Within HSE06, post-perovskite CaPtO$_{3}$ is found to have a calculated VBM–CBM gap of 3.09 eV.
Within PET-MAD-S 1.6 (machine-learned potential), BeTe (F-43m) is found to have an average volume per atom of 22.6 A^3/atom.
Within PBE, CeAuIn (P$\bar{6}$2m, no. 189) is found to have a maximum on-site magnetic moment of 0.84 μ_B, a magnetization of 0.14 T, an absolute value of the spin polarization at E$_{F}$ of 81 % and a lowest energy among non-FM spin configurations, referenced to FM of 1 meV per magnetic atom.
CaCdI$_{4}$ (Cm, no. 8) was studied in r²SCAN+rVV10, where its average volume per atom equals 47.3 A^3/atom.